DFT results

[PBEsol] Sc₃As₂S (P3̄m1): cell volume V (6 atoms) = 113.4 Å³